SrNiC2 [Amm2] / HSE06 with spin–orbit coupling / Seebeck coefficient S of the undoped material at 300 K: 85 μV/K / Seebeck coefficient S of the undoped material at 600 K: 32 μV/K / Seebeck coefficient S of the undoped material at 900 K: 16 μV/K
TiRuAl2 [Fm-3m] / N12 / lowest zone-center optical phonon frequency (negative if imaginary): 177.1 1/cm
CrAu5 [Amm2] / DFT (r2SCAN) / occupation n_3d per Cr atom: 5.0 / mean energy of the filled chromium 3d states measured from the Fermi level: -1.62 eV / occupation n_5d per Au atom: 9.7 / mean energy of the filled gold 5d states measured from the Fermi level: -4.44 eV
Sc3Hf2AlRh6 [Immm], biaxially strained by -3.6% in the (010) plane / AM05 / density of states N(E) averaged over approximately EF ± 0.4 eV: 0.507 states/eV per atom